First-principles data

1. ErRh₂Si₂ [I4/mmm]: r2SCAN meta-GGA intraband plasma frequency 4.42 eV, root-mean-square Fermi velocity 5.33 ×10⁵ m/s, λ × ρ0 15.2 ×10⁻¹⁶ Ω m², minimum unscreened plasma frequency 3.84 eV, ωp,max 5.39 eV, resistivity–mean free path product along the best axis 10.8 ×10⁻¹⁶ Ω m²
2. VInSn₄ [P4/mcc]: r²SCAN + spin-orbit coupling magnetic anisotropy energy density -0.56 MJ/m³, magnetocrystalline anisotropy energy -0.51 meV per magnetic atom
3. Zr3C2N [C2/c]: r2SCAN meta-GGA E_form -1.4 eV per atom
4. Cu₂IrO₄ [P2/m]: r²SCAN+rVV10 volume per atom 11 Å3/atom
5. CsLiHgS₂ [Cmme], Hg antisite on the Cs site, in the growth that favours it most: r²SCAN+rVV10 with HSE06 band edges defect formation energy of the +1 charge state for EF at the valence band edge 0.37 eV, defect formation energy of the 0 charge state for EF at the valence band edge 1.72 eV, defect formation energy of the -1 charge state for EF at the valence band edge 2.56 eV
6. strontium thiocyanate [C2/c], F on the S site, in equilibrium with the phases into which the crystal would decompose: r²SCAN with HSE06 band edges E_form (EF at midgap) 1.69 eV
7. rhombohedral boron carbide [R3̄m], P on the C site, site 3a at 0 0 0: HSE06 hybrid DFT (+/0) thermodynamic transition level above the valence band edge 1.50 eV, donor ionization energy (+/0) 1.03 eV
8. CaNiZn [C2/m]: r2SCAN meta-GGA DOS at EF 0.53 per eV per atom
9. Y₂NpPuO₈ [P1̄]: r²SCAN+U net magnetic moment μ 0.4 Bohr magnetons per atom
10. K₂ZrCl₄Br₂ [I4/m]: HSE06+BSE binding energy E_bind of the lowest momentum-direct exciton 1.961 eV, energy of the lowest optically active exciton 2.833 eV, refractive index n at 589 nm with electron-hole interaction 1.927
11. melt-quenched amorphous 86.4SiO₂·13.6Na₂O: r²SCAN+rVV10 (remark: a learned potential made the glass; the cells have voids) dielectric constant (electronic part) 2.22, static relative permittivity 5.21
12. Fe₂Co₅Ni [I4/mmm]: PET-OMat-S (machine-learned potential) elastic stiffness c44 129.9 GPa, ν (Hill average) 0.303, isotropic aggregate VP 5.695 km/s, shear sound speed (polycrystalline) 3.027 km/s, Debye temperature from elastic wave velocities 452.4 K